Ru3O4 [Fd-3m, no. 227] by rSCAN -> net moment 0.00 μB/formula unit
TiCo3N [Pm-3m, no. 221] by DFT-PBEsol (remark: another spin order may be lower) -> magnetic moment per formula unit 2.29 μB
BiMn3O8 [P4332, no. 212] by r2SCAN+U -> magnetic moment 8.00 μB/formula unit
ScAg2Ga [Fm-3m] by DFT (r2SCAN) -> net moment 0.00 μB/formula unit
Cd2Sb2O7 [P3121, no. 152] by DFT (r2SCAN) -> magnetic moment 0.00 μB per formula unit
BaSn3Sb4 [Pm-3m, no. 221] by DFT-PBEsol -> magnetic moment per formula unit 0.00 μB
Y2W2Fe3Co12 [R-3m, no. 166] by DFT (r2SCAN) -> total magnetic moment per formula unit 25.49 μB
YIrSi [Pnma, no. 62] by r2SCAN+rVV10 -> magnetic moment 0.00 μB/formula unit
Ga2O3 [Cmc21, no. 36] by DFT (r2SCAN) -> net moment per formula unit 0.00 μB
Mg14CrCu [Amm2, no. 38] by DFT (r2SCAN) -> magnetic moment 0.00 μB/formula unit
Fe6Ge2C [P4/mmm, no. 123] by DFT (r2SCAN) -> total spin moment per formula unit 5.85 μB
NaLiNiH4 [I4mm, no. 107] by DFT (r2SCAN) -> total spin moment 0.00 μB/formula unit